With SCAN+rVV10, we obtain for AgPdO2 (space group Pmna, No. 53) a unit-cell volume (Z = 2) of 106.0 Å³ and a volume per atom of 13.25 Å³.
Calculations on SnAlAgSc (space group Pmmm, No. 47) with PET-OMat-S (machine-learned potential) yield a unit-cell volume of 79.11 Å³, a number of formula units Z of 1 and a volume per atom of 19.78 Å³.
With LDA, we obtain for GaNaSi (space group P6_3/mmc, No. 194) a unit-cell volume of 128.4 Å³ and a number of formula units Z of 2.
With GFN1-xTB (tight binding), we obtain for Ga4P2AsSb (space group Amm2) a unit-cell volume of 389.3 Å³ and a number of formula units Z of 2.